Simulation summary

Calculations on orthorhombic NaBeMnSe3 [Cmcm] with r2SCAN yield a volume of the unit cell of 500.4 Å³ and a number of atoms in the cell of 24.
Calculations on tetragonal SrCoIn6 [P4/mmm] with r2SCAN yield a unit cell volume of 200.1 Å³, a number of atoms in the cell of 8 and a volume per atom of 25.01 Å³.
With PET-OMAD-S (machine-learned potential), we obtain for rhombohedral WO3 [R-3m] a unit-cell volume (hexagonal axes) of 165.4 Å³, a number of formula units Z of 3 and a volume per atom of 13.78 Å³.
With PBEsol, we obtain for trigonal InBAs2 [P3m1] a unit-cell volume (Z = 1) of 80.80 Å³.
With vdW-DF-cx, we obtain for CdI2-type MgCl2 a volume of the unit cell of 68.28 Å³ and a number of formula units Z of 1.
Calculations on orthorhombic TiMoN [Fdd2] with PET-OMat-S (machine-learned potential) yield a conventional cell volume of 297.0 Å³, a number of atoms in the cell of 24 and a volume per atom of 12.37 Å³.
Calculations on rhombohedral Hf4SiAsTe3 [R3m] with r2SCAN+rVV10 yield a conventional cell volume (hexagonal axes) of 642.3 Å³ and a number of formula units Z of 3.
With MS2, we obtain for cubic PdIn2 [Fm-3m] a cell volume of 256.8 Å³ and a number of formula units Z of 4.
Calculations on cubic ordered Mg0.5Zn0.5Ga2O4 [F-43m] with PET-OMat-S (machine-learned potential) yield a unit cell volume (56 atoms) of 606.1 Å³ and a volume per atom of 10.82 Å³.
Calculations on orthorhombic BaCaHf2O6 [Pmm2] with r2SCAN yield a unit-cell volume of 140.5 Å³ and a number of formula units Z of 1.
Calculations on monoclinic CaPb2O5 [C2/c] with PBEsol yield a cell volume V of 491.8 Å³, a number of formula units Z of 4 and a volume per atom of 15.37 Å³.
Calculations on orthorhombic Na5SnSb4 [Cmmm] with r2SCAN+rVV10 yield a unit cell volume of 506.2 Å³ and a number of formula units Z of 2.